Calculated properties

Tl2Au2ThTe4 (I-42d) by r²SCAN+rVV10 → calculated minimum direct band gap 0.83 eV